First-principles data

| formula | space group | case | method | result |
|---|---|---|---|---|
| TaCoNiAl | R-3m | 2 + 2 superlattice | r2SCAN meta-GGA | formation energy per atom -0.5 eV/atom |
| RbV2MoO8 | P-1 | - | r2SCAN+U | mass per unit volume 3.33 g/cm³ |
| CaU2Si2O10(OH)2·5H2O | P2_1 | - | r2SCAN meta-GGA | formation energy per atom -2.1 eV/atom |
| K2Mn3Te4 | Ibam | - | r2SCAN+rVV10 | energy above the hull (EAH) 0.0 meV atom⁻¹; cohesive energy 3.36 eV/atom; mass per unit volume 4.42 g/cm³; formation energy with SOC -0.879 eV/atom |